Calculations on hexagonal WMo3Te2Se6 (space group P-6m2) (at T = 600 K) with r²SCAN+rVV10 yield a median velocity of phonons carrying heat along the worst-conducting direction of 1.3 km s⁻¹ and a κ-weighted median phonon lifetime for transport along the least conductive direction of 52 ps.
Calculations on perovskite HgMnO3 with r²SCAN yield a modulus of elasticity in shear of 94 GPa and an elastic modulus (E) of 244 GPa.
Calculations on the (10-11) hexagonal Ac3Mg3Ni2Zn surface (space group P-62m) (treated as non-magnetic) with GGA-PBEsol yield a vacuum work function of 3.12 eV.
With HSE06+D3, we obtain for 3R-molybdenum diselenide (space group R3m) (uniaxial [1-100] strain of +0.5%) a minimum optical phonon frequency ω_min at the Γ point (imaginary modes negative) of 177.5 cm⁻¹.
Calculations on tetragonal Nb4O5 (space group P42/nmc) with r²SCAN+rVV10 yield an incompressibility of 252 GPa.
With r²SCAN+rVV10, we obtain for rhombohedral CsRbAl2I8 (space group R-3) an average volume of cesium atoms by Bader partitioning of 43.0 Å^3, an average volume of rubidium atoms by Bader partitioning of 31.4 Å^3, an average volume of aluminum atoms by Bader partitioning of 6.7 Å^3 and an average volume of iodine atoms by Bader partitioning of 56.7 Å^3.
Calculations on trigonal HfS2(0001) grown on trigonal CaMg2As2(0001) with r²SCAN+rVV10 with HSE06 band edges yield a barrier height for holes going from HfS2 to CaMg2As2 of -1.95 eV and a barrier height for electrons going from CaMg2As2 to HfS2 of -1.94 eV.
Calculations on orthorhombic Ba2TaO5 (space group Pnma) with r²SCAN and HSE06 yield an optical permittivity ε_opt of 4.50, an ε_ionic of 16.4, an optical refractive index of 2.12, a birefringence Δn of 0.390, an electronic zero-frequency reflectivity R(0) of 0.129 and an optical polarizability of 16.5 Å³ per formula unit.
With r²SCAN+rVV10, we obtain for a-La22.6Zr14.5O62.9 (remark: a learned potential made the glass) a density of 6.05 g/cc.
Calculations on orthorhombic Y2Pd3 (space group Immm) with r²SCAN yield a modulus of elasticity in shear of 29.2 GPa, an elastic modulus (E) of 80.2 GPa, a ν of 0.37, a density of 8.01 g/cc, a bulk modulus under hydrostatic loading of 105 GPa and an A^U of 0.70.
With r²SCAN+U, we obtain for triclinic Co2Ti3Sb(PO4)6 (space group P1) a magnitude of the spin contribution to the cobalt magnetic moment in the presence of SOC of 2.67 Bohr magnetons and a net spin moment with SOC of 5.00 μB per formula unit.
With r²SCAN, we obtain for cubic LiIrGa2 (space group Fm-3m) a ΔH_f of -0.53 eV per atom.
Calculations on monoclinic C4H2CdN2O2 (space group C2/c) with r²SCAN+rVV10 shifted to the HSE06 gap yield a photon energy at which the direct absorption coefficient reaches 1 μm⁻¹ of 3.20 eV, a theoretical absorption onset relative to the band gap of 0.09 eV, a photon energy at which the direct absorption coefficient reaches 10 μm⁻¹ of 3.66 eV, an α_direct at λ = 589 nm of 0.00 per μm and an ideal solar cell efficiency for a 0.5 μm thick absorber with direct absorption only of 2.7 %.
With r²SCAN, we obtain for trigonal TaMoCo4 (space group P-3m1) an electric field gradient V_zz at Ta of 2.17 ×10²¹ V/m², a tantalum electric field gradient (EFG) asymmetry parameter of 0.00, a magnitude of the Ta quadrupole coupling constant of 166 MHz, a highest ν_NQR(Ta) of 35.6 MHz, an electric field gradient V_zz at Mo of -0.83 ×10²¹ V/m² and a molybdenum electric field gradient (EFG) asymmetry parameter of 0.00.
With r²SCAN, we obtain for tetragonal HfCu2Ga2 (space group P4/nmm) an ε′(633 nm) of 0.91 and an imaginary dielectric function ε_2(633 nm) of 16.
With r²SCAN, we obtain for Mn2CrSi (space group Fm-3m) a wavelength at the reflectance minimum of 520 nm and a reflectance at the dip minimum of 43 %.
With PET-OMat-S (machine-learned potential), we obtain for hexagonal CrGeN2 (space group P63/mmc) a shear modulus (VRH average) of 125.7 GPa, an aggregate Young's modulus Y (VRH) of 305.1 GPa, a C11 of 319.0 GPa, a C12 of 103.5 GPa, a C13 of 76.49 GPa and a C33 of 462.1 GPa.
With r²SCAN, we obtain for tetragonal SrIrAlSi2 (space group I-4m2) a cell volume per atom of 18.0 Å^3/atom.
With HSE06+SOC, we obtain for cubic ThRhSb (space group F-43m) an intrinsic thermopower at 600 K with a scattering rate proportional to the density of states of 283 uV/K and an intrinsic thermopower at 900 K with a scattering rate proportional to the density of states of 51 uV/K.
With r²SCAN, we obtain for hexagonal Hf4AuN2S (space group P-6m2) a theoretical band gap of 0.00 eV.
Calculations on recoil-free γ-ray resonance absorption by antimony-121 in tetragonal SrPd2SbAs (space group P4/nmm) with r²SCAN yield a Sb isomer shift relative to InSb of 1.26 mm/s, an antimony nuclear quadrupole coupling e²Qq of -2.28 mm/s, an electric field gradient V_zz at Sb of 5.19 ×10²¹ V/m² and an antimony electric field gradient (EFG) asymmetry parameter of 0.00.
Calculations on tetragonal CrMn2ZnN (space group P4/mmm) with r²SCAN yield a cell volume per atom of 12.3 Å^3/atom.
Calculations on tetragonal Sr2ZrIrO6 (space group I4/m) with r²SCAN yield an average volume of strontium atoms by Bader partitioning of 16.2 Å^3, an average volume of zirconium atoms by Bader partitioning of 9.7 Å^3, an average volume of iridium atoms by Bader partitioning of 11.8 Å^3 and an average volume of oxygen atoms by Bader partitioning of 12.8 Å^3.
Calculations on monoclinic Ga3AlN4 (space group Cm) with r²SCAN yield a density of 5.45 g/cc, an E_hull (compound itself excluded from the hull) of 4 meV atom⁻¹ and an E_coh of 4.80 eV per atom.
With r²SCAN, we obtain for cubic MgZnCo4S8 (space group F-43m) an electron effective mass for density of states calculations of 3.5 m0, a N_c at 300 K of 1.6e+20 cm⁻³, a ΔE to next CB of 0.00 eV, an effective mass (holes) of 3.0 m0, a density-of-states mass m_d* for holes of 15 m0 and a N_V (300 K) of 1.4e+21 cm⁻³.
With r²SCAN, we obtain for the point defect Nb_Sn in a-SnO2 (site-averaged) (remark: the same calculation in HSE06 failed its lab check; a learned potential made the glass; only 1 of 6 sites gave a value) a (1+/0) donor level above the valence band of 1.97 eV, a (0/1-) acceptor level above the valence band of 1.94 eV and a (1+/1-) transition level above the valence band of 1.95 eV.
With r²SCAN, we obtain for triclinic Hf2ON2 (space group P1) an elastic modulus c44 of 111 GPa, an elastic modulus c55 of 106 GPa, an elastic modulus c66 of 106 GPa, an elastic modulus c14 of -2.3 GPa, an elastic modulus c15 of -2.6 GPa and an elastic modulus c16 of 0.3 GPa.
With HSE06, we obtain for tetragonal YIr2GeP (space group I4mm) a minimum optical phonon frequency ω_min at the Γ point (imaginary modes negative) of 88.78 cm⁻¹.
With r²SCAN, we obtain for iron-cobalt-boron metallic glass (39 at.% Fe, 33 at.% Co and 28 at.% B) (remark: a learned potential made the glass) a density of 7.62 g/cc.
Calculations on hexagonal Eu2Ni2Br (space group P-6m2) with r²SCAN yield an energy above hull (E_hull) of 0.0 meV atom⁻¹, an E_coh of 3.83 eV per atom and a density of 7.04 g/cc.
With LAK, we obtain for orthorhombic molybdenum borocarbide (Mo2BC) (space group Cmcm) a C33 of 567 GPa, a C44 of 170 GPa and a C66 of 176 GPa.
Calculations on amorphous Zn75Hf25 oxide with r²SCAN with HSE06's shift (remark: a learned potential made the glass) yield a RI at 633 nm of 2.024.